DFT results

1. Sm2Ti2O5S2 (space group I4/mmm): BLYP unit-cell volume (22 atoms) 355.1 Å³
2. Ti4RuAlC2 (space group P-6m2): DFT (PBEsol) unit-cell volume 103.4 Å³, number of formula units Z 1
3. Ga4TeSeS2 (space group P3m1): PET-OMAD-S+D3(BJ) (machine-learned potential) unit-cell volume 182.0 Å³, number of formula units Z 1
4. HfVRe (space group Imma): DFT (PBE) unit-cell volume 202.1 Å³, number of atoms in the cell 12, volume per atom 16.84 Å³
5. MgAl2O4 (space group Imma): rigid-ion Morse (force field) unit-cell volume (28 atoms) 255.3 Å³
6. BaCuZn2 (space group Cmcm): DFT (PBEsol) unit-cell volume 351.2 Å³, number of atoms in the cell 16
7. MnRh2O4 (space group Fd-3m): CHGNet 0.3.0 (machine-learned potential) unit-cell volume 668.7 Å³, number of formula units Z 8
8. CrMo4 (space group R-3m): AM05 unit-cell volume (hexagonal axes) 217.1 Å³, number of formula units Z 3